Q: What does RPBE give for the (101̄0) surface plane of ZrBi (P6₃/mmc)?
A: The RPBE-calculated nitrogen adsorption energy ΔE_N* is -1.58 eV.

Task: estimate the RPBE result for the (201) surface plane of Th₂Co₂In (P4/mbm).
Answer: RPBE-calculated nitrogen adsorption energy ΔE_N* -1.07 eV

Task: estimate the RPBE result for the (100) surface plane of MnCo₂Ir₅ (Amm2).
Answer: RPBE-calculated nitrogen adsorption energy ΔE_N* -0.67 eV, RPBE-calculated oxygen adsorption energy ΔE_O* 0.36 eV and nitrogen adsorption energy minus oxygen adsorption energy calculated with the RPBE functional -1.03 eV